Calculated properties

Within B3LYP+SOC, stannite Cu2CdSiTe4 in I-42m is found to have a cell volume (16 atoms) of 478.8 Å³.
trigonal CdZnTe2 in P3m1 was studied in PET-OMat-S (machine-learned potential), where its cell volume V equals 131.5 Å³ and its number of formula units Z equals 1.
Ba4SeTe3 in Pmmm was studied in r2SCAN+D4, where its unit cell volume equals 334.3 Å³, its number of atoms in the cell equals 8 and its volume per atom equals 41.78 Å³.
Within LDA, SnSi3Ge4 in Amm2 is found to have a unit cell volume of 353.7 Å³ and a number of formula units Z of 2.
Within r2SCAN+rVV10, rhombohedral CsSiF5 in R3m is found to have a conventional cell volume (hexagonal axes, Z = 6) of 804.7 Å³.
monoclinic Sn2Ge3 in C2/m was studied in r2SCAN+rVV10, where its volume of the unit cell equals 542.3 Å³ and its number of formula units Z equals 4.
CaPbHgO2Cl2 in Cm was studied in HSE06, where its conventional cell volume (Z = 2) equals 295.7 Å³.
trigonal Nb2WCN2 in P3m1 was studied in MACE-MPA-0 (machine-learned potential), where its volume of the conventional unit cell (Z = 1) equals 64.44 Å³.
Within r2SCAN+D3(BJ), trigonal Ag2HfCl6 in P-31m is found to have a cell volume of 227.5 Å³ and a number of formula units Z of 1.
Within MACE-MPA-0 (machine-learned potential), tetragonal Sc4RhCo3 in P4/mmm is found to have a cell volume V (Z = 1) of 125.3 Å³.
Within PBEsol, hexagonal CsZnP in P6_3/mmc is found to have a conventional cell volume of 164.5 Å³, a number of atoms in the cell of 6 and a volume per atom of 27.41 Å³.
monoclinic Mg2La2Ag2Si3Ge in C2 was studied in LDA, where its unit cell volume equals 394.3 Å³ and its number of formula units Z equals 2.
Within r2SCAN+rVV10, tetragonal La5GaSe4 in I4/m is found to have a volume of the unit cell (20 atoms) of 576.2 Å³.
hexagonal BaAlGe in P-6m2 was studied in PET-OMAD-S (machine-learned potential), where its unit cell volume (3 atoms) equals 82.58 Å³.
Within r2SCAN, AgPdIO6 in P-31c is found to have a unit cell volume (Z = 2) of 234.0 Å³.
Within r2SCAN, cubic Hf4CN3 in Pm-3m is found to have a cell volume of 94.40 Å³ and a number of formula units Z of 1.
Within PBEsol, CaTiO3 in P4mm (remark: doubtful) is found to have a unit-cell volume (5 atoms) of 58.18 Å³.
Within PET-OMAD-S (machine-learned potential), monoclinic SiGe2N4 in P2_1/m is found to have a unit cell volume of 164.0 Å³ and a number of atoms in the cell of 14.
BiAsO4 in I41/amd was studied in r2SCAN, where its unit cell volume (Z = 4) equals 341.5 Å³ and its volume per atom equals 14.23 Å³.
cubic Ca2CrReO6 in Fm-3m was studied in MACE-MPA-0 (machine-learned potential), where its conventional cell volume (40 atoms) equals 479.0 Å³.
monoclinic PbNi3(P2O7)2 in P2_1/c was studied in r2SCAN+U, where its cell volume equals 502.9 Å³, its number of atoms in the cell equals 44 and its volume per atom equals 11.43 Å³.
orthorhombic FePtNi6 in Cmcm was studied in PET-OMat-S (machine-learned potential), where its volume of the unit cell (Z = 4) equals 370.8 Å³ and its volume per atom equals 11.59 Å³.
orthorhombic ZrTi5O2 in Imm2 was studied in SevenNet-l3i5 (machine-learned potential) (remark: doubtful: the cells may differ in a second way, such as a distortion that only some of them made, so their differences needn't come from the stated change), where its unit cell volume equals 233.7 Å³, its number of atoms in the cell equals 16 and its volume per atom equals 14.61 Å³.
rhombohedral ZrMo4VN6 in R3 was studied in PBEsol, where its cell volume V (hexagonal axes, 36 atoms) equals 355.3 Å³ and its volume per atom equals 9.871 Å³.